[PET-OMAD-S (machine-learned potential)] NbTiSi4 in C2/m, no. 12: G_VRH = 67.36 GPa, Young's modulus E in the Hill approximation = 175.1 GPa, Poisson's ratio (Hill) = 0.300, longitudinal sound velocity vl (polycrystalline) = 6.896 km/s, shear sound speed (polycrystalline) = 3.689 km/s, Debye temperature derived from elastic moduli = 507.1 K
[MACE-MPA-0+D3(BJ) (machine-learned potential)] Mg2ZnCd3O6 in P1: G_VRH = 27.17 GPa, Young's modulus E in the Hill approximation = 75.04 GPa, maximum zone-centre vibrational frequency of the computational cell = 532.4 cm^-1, energy relative to the composition-weighted average of MgZn2O3 and MgCd2O3 in their Cc forms = 9.817 meV atom⁻¹, Poisson's ratio (Hill) = 0.381, longitudinal sound velocity vl (polycrystalline) = 5.131 km/s
[PBEsol] CsRb3P2F10 in Pmm2: G_VRH = 7.34 GPa, Young's modulus E in the Hill approximation = 19.34 GPa, Poisson's ratio (Hill) = 0.318, longitudinal sound velocity vl (polycrystalline) = 2.833 km/s, shear sound speed (polycrystalline) = 1.465 km/s
[SevenNet-l3i5 (machine-learned potential)] Ta3Nb2Bi in Cmmm, no. 65 (remark: doubtful: it relaxed to a cell whose proportions differ from the given one's by over 8%): G_VRH = 16.80 GPa, Young's modulus E in the Hill approximation = 48.81 GPa, maximum zone-centre vibrational frequency of the computational cell = 164.5 cm^-1, energy relative to the composition-weighted average of Nb5Bi and Ta5Bi in their Cmmm forms = 21.72 meV atom⁻¹, Poisson's ratio (Hill) = 0.453, longitudinal sound velocity vl (polycrystalline) = 3.802 km/s
[PET-OMAD-S (machine-learned potential)] ScAu5 in P4/mmm, no. 123: G_VRH = 31.16 GPa, Young's modulus E in the Hill approximation = 87.09 GPa, elastic constant C11 = 148.0 GPa, elastic constant C12 = 135.6 GPa, elastic constant C13 = 125.6 GPa, elastic constant C33 = 224.5 GPa
[PET-OMAD-S (machine-learned potential)] RuRh8 in I4/mmm: G_VRH = 183.6 GPa, Young's modulus E in the Hill approximation = 452.1 GPa, elastic constant C11 = 541.0 GPa, elastic constant C12 = 122.5 GPa, elastic constant C13 = 177.9 GPa, elastic constant C33 = 484.2 GPa
[PET-OMAD-S (machine-learned potential)] monoclinic NiP2 in C2/c: G_VRH = 64.86 GPa, Young's modulus E in the Hill approximation = 165.2 GPa, Poisson's ratio (Hill) = 0.274, longitudinal sound velocity vl (polycrystalline) = 6.686 km/s, shear sound speed (polycrystalline) = 3.733 km/s, Debye temperature derived from elastic moduli = 509.2 K
[PBEsol] BaCaAg2P2 in P-3m1, no. 164: G_VRH = 37.43 GPa, Young's modulus E in the Hill approximation = 94.07 GPa, elastic constant C11 = 142.5 GPa, elastic constant C12 = 50.22 GPa, elastic constant C13 = 37.85 GPa, elastic constant C33 = 75.71 GPa
[MACE-MPA-0 (machine-learned potential)] ScZrTi2Sb2 in I4mm, no. 107: G_VRH = 45.52 GPa, Young's modulus E in the Hill approximation = 119.0 GPa, elastic constant C11 = 131.1 GPa, elastic constant C12 = 81.30 GPa, elastic constant C13 = 85.37 GPa, elastic constant C33 = 164.7 GPa
[optB88-vdW] LiMg2AlSe4 in I-4, no. 82: G_VRH = 17.89 GPa, Young's modulus E in the Hill approximation = 47.15 GPa, elastic constant C11 = 57.71 GPa, elastic constant C12 = 37.33 GPa, elastic constant C13 = 35.49 GPa
[HSE06] W4NiGaC2 in P-6m2, no. 187: G_VRH = 106.8 GPa, Young's modulus E in the Hill approximation = 281.1 GPa, elastic constant C11 = 411.7 GPa, elastic constant C12 = 178.0 GPa, elastic constant C13 = 191.5 GPa, elastic constant C33 = 357.9 GPa
[PET-OMAD-S (machine-learned potential)] SrPtWO6 in P312, no. 149: G_VRH = 37.33 GPa, Young's modulus E in the Hill approximation = 99.87 GPa, elastic constant C11 = 181.0 GPa, elastic constant C12 = 98.24 GPa, elastic constant C13 = 75.21 GPa, elastic constant C33 = 109.5 GPa
[PBEsol] Ba3Mg2Cu2P4 in P-3m1, no. 164: G_VRH = 38.97 GPa, Young's modulus E in the Hill approximation = 96.24 GPa, elastic constant C11 = 111.5 GPa, elastic constant C12 = 33.58 GPa, elastic constant C13 = 37.86 GPa, elastic constant C33 = 103.0 GPa
[EAM (force field)] Mg2Pt5Cu in I4/mmm: G_VRH = 55.96 GPa, Young's modulus E in the Hill approximation = 153.4 GPa, elastic constant C11 = 325.2 GPa, elastic constant C12 = 136.3 GPa, elastic constant C13 = 173.5 GPa, elastic constant C33 = 204.6 GPa
[SevenNet-0 (machine-learned potential)] Y2RhAl4Ge2 in I4/mmm, no. 139: G_VRH = 21.37 GPa, Young's modulus E in the Hill approximation = 59.33 GPa, elastic constant C11 = 120.5 GPa, elastic constant C12 = 70.27 GPa, elastic constant C13 = 71.74 GPa, elastic constant C33 = 126.2 GPa
[PET-OMAD-S (machine-learned potential)] Ir2Au in I4/mmm, no. 139: G_VRH = 109.5 GPa, Young's modulus E in the Hill approximation = 287.8 GPa, elastic constant C11 = 469.1 GPa, elastic constant C12 = 157.4 GPa, elastic constant C13 = 194.5 GPa, elastic constant C33 = 324.0 GPa
[r2SCAN] LiAg2VS3Se in Cm, no. 8: G_VRH = 7.79 GPa, Young's modulus E in the Hill approximation = 20.51 GPa, Poisson's ratio (Hill) = 0.316, longitudinal sound velocity vl (polycrystalline) = 2.901 km/s, shear sound speed (polycrystalline) = 1.504 km/s
[PBEsol] PtInSn in F-43m: G_VRH = 33.08 GPa, Young's modulus E in the Hill approximation = 90.05 GPa, maximum zone-centre vibrational frequency of the computational cell = 167.3 cm^-1, Poisson's ratio (Hill) = 0.361, longitudinal sound velocity vl (polycrystalline) = 3.745 km/s, shear sound speed (polycrystalline) = 1.747 km/s
[PET-OMat-S (machine-learned potential)] NiIr3Ga4 in Im-3m, no. 229: G_VRH = 30.74 GPa, Young's modulus E in the Hill approximation = 87.61 GPa, elastic constant C11 = 204.8 GPa, elastic constant C12 = 189.3 GPa, elastic constant C44 = 69.54 GPa, Poisson's ratio (Hill) = 0.425
[r2SCAN] BiSF in P4/nmm, no. 129, on the lattice of YSF: G_VRH = 59.73 GPa, Young's modulus E in the Hill approximation = 159.0 GPa, elastic constant C11 = 226.6 GPa, elastic constant C12 = 124.0 GPa, elastic constant C13 = 118.8 GPa
[PET-MAD-S 1.6 (machine-learned potential)] ZrMoSn2S8 in C2/m, no. 12: G_VRH = 25.14 GPa, Young's modulus E in the Hill approximation = 62.09 GPa, Poisson's ratio (Hill) = 0.235, longitudinal sound velocity vl (polycrystalline) = 4.236 km/s, shear sound speed (polycrystalline) = 2.493 km/s, Debye temperature derived from elastic moduli = 288.0 K
[SevenNet-l3i5 (machine-learned potential)] La6Cu2ZnAg3 in I4mm, no. 107: G_VRH = 14.82 GPa, Young's modulus E in the Hill approximation = 40.44 GPa, elastic constant C11 = 71.75 GPa, elastic constant C12 = 34.33 GPa, elastic constant C13 = 42.64 GPa, elastic constant C33 = 66.03 GPa
[PET-MAD-S 1.6 (machine-learned potential)] Hf2ZrTi3N6 in Cm, no. 8: G_VRH = 138.7 GPa, Young's modulus E in the Hill approximation = 345.8 GPa, Poisson's ratio (Hill) = 0.247
[r2SCAN] calcium carbide-II: G_VRH = 18.29 GPa, Young's modulus E in the Hill approximation = 49.50 GPa, Poisson's ratio (Hill) = 0.353, longitudinal sound velocity vl (polycrystalline) = 6.041 km/s, shear sound speed (polycrystalline) = 2.879 km/s